Simulation summary

tetragonal Zn4FeTi5 (space group P4/mmm, no. 123), in the Zr5FeZn4 lattice by PBEsol+DMFT → largest lasting moment of a d shell in the paramagnet 0.873 μB, largest instantaneous moment of a d shell 1.953 μB, mass enhancement of the quasiparticles 1.616
monoclinic MnCr2TaO8 (space group Cm, no. 8) by PBEsol+DMFT → largest lasting moment of a d shell in the paramagnet 2.931 μB, largest instantaneous moment of a d shell 3.112 μB
MnNiZn6 (space group P4/mmm), Co substituting for Ni, 1 in 4 by PBEsol+DMFT → largest lasting moment of a d shell in the paramagnet 2.668 μB, largest instantaneous moment of a d shell 2.968 μB
cubic AlOsMoLi (space group F-43m, no. 216), substitutional Cd impurity at the Al site, 1 in every 8 substituted by PBEsol+DMFT → largest lasting moment of a d shell in the paramagnet 0.069 μB, largest instantaneous moment of a d shell 1.751 μB
tetragonal AlAg6Co (space group P4/mmm, no. 123) by PBEsol+DMFT → largest lasting moment of a d shell in the paramagnet 1.810 μB, largest instantaneous moment of a d shell 1.919 μB
monoclinic Co2FeS4 (space group C2/m, no. 12) by PBEsol+DMFT → largest lasting moment of a d shell in the paramagnet 0.617 μB, largest instantaneous moment of a d shell 1.691 μB, mass enhancement of the quasiparticles 1.652
tetragonal CrZr4S4 (space group I4/m, no. 87) by PBEsol+DMFT → largest lasting moment of a d shell in the paramagnet 0.496 μB, largest instantaneous moment of a d shell 1.735 μB, mass enhancement of the quasiparticles 1.142
rhombohedral InV3O6 (space group R3, no. 146) by PBEsol+DMFT → largest lasting moment of a d shell in the paramagnet 1.940 μB, largest instantaneous moment of a d shell 2.145 μB
CrIr3 (space group Pm-3m), +1.5% biaxial strain in the (110) plane, other dimensions held by PBEsol+DMFT → largest lasting moment of a d shell in the paramagnet 1.207 μB, largest instantaneous moment of a d shell 2.374 μB, mass enhancement of the quasiparticles 1.896
tetragonal Au2RuV (space group P4/mmm, no. 123) by PBEsol+DMFT → largest lasting moment of a d shell in the paramagnet 1.280 μB, largest instantaneous moment of a d shell 2.233 μB, mass enhancement of the quasiparticles 2.221
tetragonal PdTa2Sb3 (space group P-4m2, no. 115) by PBEsol+DMFT → largest lasting moment of a d shell in the paramagnet 0.020 μB, largest instantaneous moment of a d shell 0.767 μB, mass enhancement of the quasiparticles 1.006
tetragonal PdCoZr4 (space group P4/mmm, no. 123) by PBEsol+DMFT → largest lasting moment of a d shell in the paramagnet 0.686 μB, largest instantaneous moment of a d shell 1.555 μB, mass enhancement of the quasiparticles 1.486
tetragonal Co2NiTi (space group P4/mmm, no. 123), at 5 GPa by PBEsol+DMFT → largest lasting moment of a d shell in the paramagnet 0.341 μB, largest instantaneous moment of a d shell 1.616 μB, mass enhancement of the quasiparticles 1.599
Pd5PtAl2 (space group I4/mmm) by PBEsol+DMFT → largest lasting moment of a d shell in the paramagnet 0.041 μB, largest instantaneous moment of a d shell 0.712 μB, mass enhancement of the quasiparticles 1.040
A15 SnMo3 (space group Pm-3n, no. 223) by PBEsol+DMFT → largest lasting moment of a d shell in the paramagnet 0.080 μB, largest instantaneous moment of a d shell 1.767 μB
Mn3NiAl4 (space group Fmmm) by PBEsol+DMFT → largest lasting moment of a d shell in the paramagnet 2.534 μB, largest instantaneous moment of a d shell 2.929 μB
tetragonal In4NiPd (space group P4/mmm, no. 123) by PBEsol+DMFT → largest lasting moment of a d shell in the paramagnet 0.040 μB, largest instantaneous moment of a d shell 0.948 μB, mass enhancement of the quasiparticles 1.088
cubic Li7Rh (space group Fm-3m, no. 225) by PBEsol+DMFT → largest lasting moment of a d shell in the paramagnet 0.046 μB, largest instantaneous moment of a d shell 0.983 μB, mass enhancement of the quasiparticles 1.041
Mg2MnI6 (space group P-31m) by PBEsol+DMFT → largest lasting moment of a d shell in the paramagnet 4.869 μB, largest instantaneous moment of a d shell 4.882 μB
monoclinic Ni4PdCo3 (space group C2/m, no. 12), at 2.5 GPa by PBEsol+DMFT → largest lasting moment of a d shell in the paramagnet 1.248 μB, largest instantaneous moment of a d shell 1.745 μB, mass enhancement of the quasiparticles 2.662
tetragonal Cu2Ni5Mn (space group I4/mmm, no. 139) by PBEsol+DMFT → largest lasting moment of a d shell in the paramagnet 3.292 μB, largest instantaneous moment of a d shell 3.505 μB
Ag2RhI6 (space group R-3) by PBEsol+DMFT → largest lasting moment of a d shell in the paramagnet 0.000 μB, largest instantaneous moment of a d shell 1.122 μB, mass enhancement of the quasiparticles 1.005
orthorhombic Rh2BaGeAs (space group Fmm2, no. 42) by PBEsol+DMFT → largest lasting moment of a d shell in the paramagnet 0.033 μB, largest instantaneous moment of a d shell 1.190 μB, mass enhancement of the quasiparticles 1.053
monoclinic NbTi2CrN4 (space group C2/m, no. 12) by PBEsol+DMFT → largest lasting moment of a d shell in the paramagnet 0.847 μB, largest instantaneous moment of a d shell 1.924 μB, mass enhancement of the quasiparticles 1.732
cubic Mn4VHf (space group F-43m, no. 216) by PBEsol+DMFT → largest lasting moment of a d shell in the paramagnet 0.635 μB, largest instantaneous moment of a d shell 2.090 μB
Co2Fe3Sn3 (space group Pmmm) by PBEsol+DMFT → largest lasting moment of a d shell in the paramagnet 2.501 μB, largest instantaneous moment of a d shell 2.708 μB
tetragonal SnCuMn2S4 (space group I-42m, no. 121), in the Mn2AgSnS4 lattice by PBEsol+DMFT → largest lasting moment of a d shell in the paramagnet 4.339 μB, largest instantaneous moment of a d shell 4.399 μB
Heusler GaMnCo2, +4.5% uniaxial deformation along [111] by PBEsol+DMFT → largest lasting moment of a d shell in the paramagnet 3.352 μB, largest instantaneous moment of a d shell 3.552 μB
tetragonal Fe2YBaO5 (space group P4/mmm, no. 123) by PBEsol+DMFT → largest lasting moment of a d shell in the paramagnet 4.083 μB, largest instantaneous moment of a d shell 4.152 μB
orthorhombic CoZrMg (space group Cmcm, no. 63) by PBEsol+DMFT → largest lasting moment of a d shell in the paramagnet 0.126 μB, largest instantaneous moment of a d shell 1.413 μB, mass enhancement of the quasiparticles 1.162
hexagonal MoRu9 (space group P-6m2, no. 187) by PBEsol+DMFT → largest lasting moment of a d shell in the paramagnet 0.092 μB, largest instantaneous moment of a d shell 1.762 μB, mass enhancement of the quasiparticles 1.169
PdCuP2 (space group P-3m1) by PBEsol+DMFT → largest lasting moment of a d shell in the paramagnet 0.021 μB, largest instantaneous moment of a d shell 0.844 μB, mass enhancement of the quasiparticles 1.010